Bi3Te2Se (P-3m1, No. 164) | r2SCAN+rVV10 | Bader volume averaged over Bi sites 29.5 Å^3 | Bader volume averaged over Te sites 39.3 Å^3 | Bader volume averaged over Se sites 32.2 Å^3